{"formula": "Ga2O7Si2", "sg": "P2_1/c", "case": "at 300 kelvin", "xc": "r²SCAN", "median free path (heat carriers) [nm]": 75, "median speed (heat carriers) [km/s]": 3.7, "median lifetime (heat carriers) [ps]": 19}